Calculated properties

Pt₂BaRa₃ (P3m1) by isotropic Eliashberg theory in PBEsol => Tc (isotropic Migdal–Eliashberg) 0.0 K